- rhombohedral GaZnAu6Ba2 (R-3m): r²SCAN average volume of barium atoms by Bader partitioning 27.8 Å^3, average volume of gold atoms by Bader partitioning 26.9 Å^3, average volume of zinc atoms by Bader partitioning 13.6 Å^3, average volume of gallium atoms by Bader partitioning 13.0 Å^3
- tetragonal Ga2CuIr2MnTi2 (P-4m2): r²SCAN average volume of titanium atoms by Bader partitioning 9.4 Å^3, average volume of manganese atoms by Bader partitioning 12.1 Å^3, average volume of iridium atoms by Bader partitioning 21.9 Å^3, average volume of copper atoms by Bader partitioning 12.5 Å^3, average volume of gallium atoms by Bader partitioning 12.8 Å^3
- Heusler SnVFe2: r²SCAN average volume of iron atoms by Bader partitioning 13.2 Å^3, average volume of vanadium atoms by Bader partitioning 11.0 Å^3, average volume of tin atoms by Bader partitioning 17.6 Å^3
- SiAs2 (Pnma): r2SCAN+rVV10 average volume of silicon atoms by Bader partitioning 14.1 Å^3, average volume of arsenic atoms by Bader partitioning 28.2 Å^3
- orthorhombic PtFe5 (Cmmm): r²SCAN average volume of iron atoms by Bader partitioning 11.3 Å^3, average volume of platinum atoms by Bader partitioning 18.9 Å^3
- orthorhombic Au6Cu5Ge (Cmmm): r²SCAN average volume of copper atoms by Bader partitioning 11.1 Å^3, average volume of gold atoms by Bader partitioning 18.4 Å^3, average volume of germanium atoms by Bader partitioning 14.0 Å^3
- orthorhombic Pd2BaGe (Cmcm): r²SCAN average volume of barium atoms by Bader partitioning 28.3 Å^3, average volume of palladium atoms by Bader partitioning 23.6 Å^3, average volume of germanium atoms by Bader partitioning 18.6 Å^3
- hexagonal Ta5Si3B (P63/mcm): r²SCAN average volume of tantalum atoms by Bader partitioning 13.8 Å^3, average volume of silicon atoms by Bader partitioning 16.9 Å^3, average volume of boron atoms by Bader partitioning 11.0 Å^3
- Zr3CoAu (C2/m): r²SCAN average volume of zirconium atoms by Bader partitioning 17.0 Å^3, average volume of cobalt atoms by Bader partitioning 19.8 Å^3, average volume of gold atoms by Bader partitioning 28.3 Å^3
- hexagonal RhV2C (P63/mmc): r²SCAN average volume of vanadium atoms by Bader partitioning 8.7 Å^3, average volume of rhodium atoms by Bader partitioning 18.0 Å^3, average volume of carbon atoms by Bader partitioning 10.1 Å^3
- orthorhombic YGe2 (Cmmm): r²SCAN average volume of yttrium atoms by Bader partitioning 16.1 Å^3, average volume of germanium atoms by Bader partitioning 24.0 Å^3
- Hf2Cu2Zn (P4/mbm): r²SCAN average volume of hafnium atoms by Bader partitioning 14.7 Å^3, average volume of copper atoms by Bader partitioning 17.3 Å^3, average volume of zinc atoms by Bader partitioning 17.9 Å^3
- orthorhombic Sn5Rh3Li (Pbcm): r²SCAN average volume of lithium atoms by Bader partitioning 3.4 Å^3, average volume of rhodium atoms by Bader partitioning 19.8 Å^3, average volume of tin atoms by Bader partitioning 21.6 Å^3
- monoclinic NiCu2GeO4 (P2/m): r2SCAN+U average volume of copper atoms by Bader partitioning 14.2 Å^3, average volume of nickel atoms by Bader partitioning 8.6 Å^3, average volume of germanium atoms by Bader partitioning 6.2 Å^3, average volume of oxygen atoms by Bader partitioning 10.8 Å^3
- monoclinic CoZnP2O7 (P21/c): r2SCAN+U average volume of zinc atoms by Bader partitioning 9.8 Å^3, average volume of cobalt atoms by Bader partitioning 9.7 Å^3, average volume of phosphorus atoms by Bader partitioning 2.7 Å^3, average volume of oxygen atoms by Bader partitioning 13.7 Å^3
- tetragonal SnAu3Pd12 (P4/mmm): r²SCAN average volume of palladium atoms by Bader partitioning 15.3 Å^3, average volume of gold atoms by Bader partitioning 17.3 Å^3, average volume of tin atoms by Bader partitioning 15.0 Å^3
- orthorhombic CsScSe2O6 (Pnma): r²SCAN average volume of cesium atoms by Bader partitioning 35.7 Å^3, average volume of scandium atoms by Bader partitioning 8.5 Å^3, average volume of selenium atoms by Bader partitioning 15.4 Å^3, average volume of oxygen atoms by Bader partitioning 16.3 Å^3
- tetragonal AlZnBaSi2 (I-4m2): r²SCAN average volume of barium atoms by Bader partitioning 24.8 Å^3, average volume of zinc atoms by Bader partitioning 16.6 Å^3, average volume of aluminum atoms by Bader partitioning 11.0 Å^3, average volume of silicon atoms by Bader partitioning 26.1 Å^3
- orthorhombic C8H7IO4 (Fdd2): r2SCAN+rVV10 average volume of carbon atoms by Bader partitioning 8.9 Å^3, average volume of hydrogen atoms by Bader partitioning 6.4 Å^3, average volume of oxygen atoms by Bader partitioning 16.2 Å^3, average volume of iodine atoms by Bader partitioning 43.7 Å^3
- monoclinic ordered BeSiAs0.5P1.5 (C2): r²SCAN average volume of beryllium atoms by Bader partitioning 2.4 Å^3, average volume of silicon atoms by Bader partitioning 9.4 Å^3, average volume of arsenic atoms by Bader partitioning 29.0 Å^3, average volume of phosphorus atoms by Bader partitioning 28.4 Å^3
- monoclinic LaTiP2O8 (C2): r2SCAN+U average volume of lanthanum atoms by Bader partitioning 18.9 Å^3, average volume of titanium atoms by Bader partitioning 8.4 Å^3, average volume of phosphorus atoms by Bader partitioning 2.8 Å^3, average volume of oxygen atoms by Bader partitioning 15.2 Å^3
- hexagonal Zn2Pd3Y (P6/mmm): r²SCAN average volume of yttrium atoms by Bader partitioning 16.8 Å^3, average volume of palladium atoms by Bader partitioning 20.0 Å^3, average volume of zinc atoms by Bader partitioning 13.3 Å^3
- orthorhombic S2Cl2 (disulfur dichloride) (Fdd2): r2SCAN+rVV10 average volume of sulfur atoms by Bader partitioning 24.1 Å^3, average volume of chlorine atoms by Bader partitioning 28.8 Å^3
- Ca2Au3ZnAl4 (P-4m2): r²SCAN average volume of calcium atoms by Bader partitioning 14.3 Å^3, average volume of gold atoms by Bader partitioning 35.8 Å^3, average volume of zinc atoms by Bader partitioning 21.2 Å^3, average volume of aluminum atoms by Bader partitioning 10.4 Å^3
- orthorhombic Al2CuIr (Cmme): r²SCAN average volume of iridium atoms by Bader partitioning 28.2 Å^3, average volume of copper atoms by Bader partitioning 14.3 Å^3, average volume of aluminum atoms by Bader partitioning 5.3 Å^3
- monoclinic Ag3KSe2 (C2/m): r²SCAN average volume of potassium atoms by Bader partitioning 22.4 Å^3, average volume of silver atoms by Bader partitioning 19.8 Å^3, average volume of selenium atoms by Bader partitioning 31.7 Å^3
- cubic CsTe2O6 (Fd-3m): r²SCAN average volume of cesium atoms by Bader partitioning 35.9 Å^3, average volume of tellurium atoms by Bader partitioning 9.5 Å^3, average volume of oxygen atoms by Bader partitioning 14.6 Å^3
- trigonal RhMnKCl6 (P312): r2SCAN+U+rVV10 average volume of potassium atoms by Bader partitioning 21.6 Å^3, average volume of manganese atoms by Bader partitioning 11.3 Å^3, average volume of rhodium atoms by Bader partitioning 13.2 Å^3, average volume of chlorine atoms by Bader partitioning 30.2 Å^3
- triclinic C5H12MnN2O9 (P-1): r2SCAN+U+rVV10 average volume of nitrogen atoms by Bader partitioning 12.6 Å^3, average volume of hydrogen atoms by Bader partitioning 2.1 Å^3, average volume of manganese atoms by Bader partitioning 10.4 Å^3, average volume of carbon atoms by Bader partitioning 7.4 Å^3, average volume of oxygen atoms by Bader partitioning 17.5 Å^3
- Li6WO6 (R-3): r²SCAN average volume of lithium atoms by Bader partitioning 3.1 Å^3, average volume of tungsten atoms by Bader partitioning 8.5 Å^3, average volume of oxygen atoms by Bader partitioning 15.7 Å^3
- triclinic C4H6N2O4 (P-1): r2SCAN+rVV10 average volume of carbon atoms by Bader partitioning 5.7 Å^3, average volume of hydrogen atoms by Bader partitioning 4.1 Å^3, average volume of oxygen atoms by Bader partitioning 15.5 Å^3, average volume of nitrogen atoms by Bader partitioning 13.8 Å^3
- cubic Ni6Ho3Si2 (Im-3m): r²SCAN average volume of holmium atoms by Bader partitioning 16.2 Å^3, average volume of nickel atoms by Bader partitioning 13.4 Å^3, average volume of silicon atoms by Bader partitioning 16.4 Å^3